r2SCAN predicts that CoOsRu2Ta4 (space group #139) has a net moment of 2.99 μB/formula unit.

PBE predicts that perovskite-type BLaRh3 has a net moment of 0.00 μB/formula unit.

r2SCAN predicts that Au3Hf2NaO6 (space group #12) has a net moment of 0.00 μB/formula unit.

r²SCAN+rVV10 predicts that KLiCdS2 (space group R3m) has a net moment of 0.00 μB/formula unit.

r2SCAN gives NiPdAl3 (space group P3m1) a net moment of 0.00 μB/formula unit.

r²SCANh predicts that C4LiMg4Re (space group #59) has a net moment of 0.00 μB/formula unit.

r2SCAN predicts that PtSnTe (space group #198) has a net moment of 0.00 μB/formula unit.

PBEsol predicts that MnCoPtNi (space group Imma) (remark: another spin order may be lower) has a net moment of 4.73 μB/formula unit.

r2SCAN gives AgNbRb2Se4 (space group #70) a net moment of 0.00 μB/formula unit.

r²SCAN+U gives NiO6SrTe (space group #149) a net moment of 0.00 μB/formula unit.

LDA gives FeCo4Pt (space group F-43m) (remark: another spin order may be lower) a net moment of 9.81 μB/formula unit.

MS1 predicts that HfMn3Zn8 (space group P3m1) (remark: another spin order may be lower) has a net moment of 10.03 μB/formula unit.

HSE12 gives BiCa2O6Ru (space group #12) (remark: another spin order may be lower) a net moment of 3.0 μB/formula unit.

r2SCAN gives In4Pt4Y (space group #137) a net moment of 0.00 μB/formula unit.

r2SCAN predicts that CsKS3Sn (space group #12) has a net moment of 0.00 μB/formula unit.

PBEsol gives MnNiZn4Cd2 (space group P4/mmm) (remark: another spin order may be lower) a net moment of 3.12 μB/formula unit.

r²SCAN+U gives CuNiCoFeO4 (space group Cm) a net moment of 0.00 μB/formula unit.

r2SCAN predicts that VMn2B4 (space group Immm) has a net moment of 4.5 μB/formula unit.

r²SCAN+rVV10 predicts that LiBr·H2O (space group #63) has a net moment of 0.00 μB/formula unit.

r²SCAN+rVV10 gives Na2ZnSnSe4 (space group C2) a net moment of 0.00 μB/formula unit.

PBEsol gives Al2CoNi (space group #123) a net moment of 0.50 μB/formula unit.

r2SCAN gives Cu3In3Mg2S16Si4 (space group #81) a net moment of 0.00 μB/formula unit.

r²SCAN+U predicts that FeAlO(PO4) (space group P21/c) (remark: the magnetic order is undecided) has a net moment of 0.00 μB/formula unit.

PBE gives CoFePt2 (space group #123) a net moment of 5.61 μB/formula unit.

PBEsol+SOC predicts that Gd2Zn2Cu (space group C2/m) (remark: another spin order may be lower) has a net moment of 14.56 μB/formula unit.

r2SCAN gives Na2GeO3 (sodium metagermanate) (space group #36) a net moment of 0.00 μB/formula unit.

vdW-DF-cx predicts that OSeZr (space group #129) has a net moment of 0.00 μB/formula unit.

r²SCAN+rVV10 predicts that CsHSSi (space group #11) has a net moment of 0.00 μB/formula unit.

r²SCAN+U+rVV10 gives Ba4MoO12RuScZn (space group #59) a net moment of 0.00 μB/formula unit.

AM05 predicts that CoNiO2 (space group #10) has a net moment of 0.00 μB/formula unit.

r2SCAN gives Hf2NbO8Ti (space group #35) (remark: another spin order may be lower) a net moment of 1.01 μB/formula unit.

r2SCAN gives BaCaInO6Ru (space group #216) (remark: not the ground state) a net moment of 3.0 μB/formula unit.